r²SCAN run on TiRhPtCu (Pmmm) finished: optical reflectivity R at 450 nm = 69 %, optical reflectivity R at 550 nm = 67 %, optical reflectivity R at 633 nm = 64 %, optical reflectivity R at 650 nm = 63 %
r²SCAN run on Y3PtIn5 (P-62m) finished: optical reflectivity R at 450 nm = 53 %, optical reflectivity R at 550 nm = 49 %, optical reflectivity R at 633 nm = 57 %, optical reflectivity R at 650 nm = 57 %
r²SCAN run on Y3Au4Al2 (C2/m) finished: optical reflectivity R at 450 nm = 46 %, optical reflectivity R at 550 nm = 56 %, optical reflectivity R at 633 nm = 60 %, optical reflectivity R at 650 nm = 60 %
r²SCAN run on Ti6Ga2C (P4/mmm) finished: optical reflectivity R at 450 nm = 51 %, optical reflectivity R at 550 nm = 53 %, optical reflectivity R at 633 nm = 51 %, optical reflectivity R at 650 nm = 50 %